First-principles data

crystal, symmetry, case, method, result, expt.
CaCO3-IIIb, -, -, r²SCAN, E_f -2.43 eV per atom, "CaCO3 (trigonal, R-3c): formation enthalpy -1207 kJ/mol"
Co2CrBr6, Pc, -, r2SCAN+U+rVV10, density 4.89 g/cm3; energy relative to competing phases 61 meV per atom, -
Li4Ba2PbO6, P21/m, -, r²SCAN, magnetic moment 0.00 Bohr magnetons per atom, -
Hf4Al3, P6/mmm, -, "PBEsol, at 300 K with vibrations", V(300 K) from PBEsol including phonons 18.86 Å^3/atom, -
Li3PdH4, P-6m2, -, r²SCAN, density 3.19 g/cm3; energy relative to competing phases 83 meV per atom; cohesive energy Ec 2.62 eV per atom; density of states at the Fermi level 0.05 per eV per atom, -
HfSiO4, F-43m, on the lattice of GeSiO4, GGA-PBEsol, calculated band gap 5.05 eV, unstrained HfSiO4 (amorphous): band gap 6.0 eV
InAl2NAs2, I-4m2, "(001) biaxial strain, ε = -1%", PET-OMat-S (machine-learned potential), E(ε) − E(0) 1.290 meV per atom; average of the two in-plane principal stresses (tension taken as positive) -1.053 GPa, -
AgHgSbSe4, I-4, -, r2SCAN+rVV10, magnetic moment 0.00 Bohr magnetons per atom, -
In2GaAlSb4, P-42m, -, B3LYP, calculated minimum direct band gap 1.160 eV, -
HgMoO4, C2/c, -, "r2SCAN, of the electrons alone, at long wavelengths", index of refraction (n) 2.226; linear birefringence 0.342, -
InTeI, Cmc21, -, r²SCAN, effective mass of electrons 0.23 m0, -
Ba2Pt3, Cmce, -, r2SCAN+rVV10, "solar absorption efficiency of a flat surface 54 %; plasmonic figure of merit −ε′/ε″ at 1064 nm 0.00; reflectance (1064 nm) 46 %; visible light transmittance of a film 10 nm thick 31 %; difference in %R between polarizations (λ = 1064 nm) 22 points; ωp,mid/ωp,max (principal values) 0.83", -
Ga2ScB3N6, P3m1, -, HSE, calculated band gap 2.55 eV, -
Dy3Hg2CdSn2, Cmcm, -, "PBEsol, Reuss's bound at 300 K", "BR (300 K, PBEsol) 69.7 GPa", -
L21 HfNi2Ga, -, -, GGA-PBEsol, density of electronic states g(E) within roughly 0.2 eV on either side of the Fermi level 0.696 states/eV per atom; mean magnitude of the group velocity on the Fermi surface 3.612 10⁵ m/s, -
ScAl2BC2O2, P-3m1, -, r²SCAN, density 3.03 g/cm3; energy relative to competing phases 43 meV per atom; cohesive energy Ec 6.46 eV per atom, -